Simulation summary

According to r2SCAN+rVV10 with HSE06 band edges, a film of ZnTe (110) on tetragonal ZrO2 (100), lattice match 3 has a valence band discontinuity ΔE_v (positive if higher in ZnTe) of 2.88 eV and a conduction band discontinuity ΔE_c (positive if higher in ZnTe) of -0.778 eV.
According to r2SCAN shifted to the HSE06 gap, monoclinic Gd2Hf2O7 (space group C2/m, #12) has a RI (long-wavelength limit) of 1.85, a high-frequency dielectric constant ε_∞ of 3.42, an index of refraction at 589 nm of 1.88, a long-wavelength birefringence of 0.036, a birefringence (λ = 589 nm) of 0.038 and a V-number of 46.
At the r2SCAN+rVV10 level, Sb2Te (0001) on a MgAl2Se4 (0001) substrate shows a shortest nearest-neighbour distance across the interface of 3.72 Å and a dipole-induced potential shift at the interface of 0.09 eV.
According to r2SCAN+rVV10 with HSE06 band edges, the Cu vacancy in tetragonal Cu2MoSe4 (space group P-42m, #111) (growth conditions giving the lowest defect formation energy) has an E_f(q = 0, E_F = E_VBM) of 1.50 eV and an E_f(q = -1, E_F = E_VBM) of 1.64 eV.
At the r2SCAN level, monoclinic La4RuSi (space group C2/c, #15) shows a minimum lanthanum–ruthenium bond distance d_min of 2.75 Å and a minimum lanthanum–silicon bond distance d_min of 3.14 Å.
At the PET-OMat-S (machine-learned potential) level, rhombohedral Sc2SbSe (space group R-3m, #166) shows a lowest optical phonon frequency at Γ (imaginary shown as negative) of 135.9 1/cm.
At the r2SCAN level, the tetragonal MnGaGe(001) surface (space group P4/nmm, #129) (Ga-terminated, with Ge beneath) shows a surface formation energy of 1.09 J/m2.
At the r2SCAN level, NbO2 (space group P2/c) shows a L* value of 58, a CIELAB red-green coordinate a* of 16, a b* (CIELAB color) of 5 and a colour coordinate C* (CIELAB) of 17.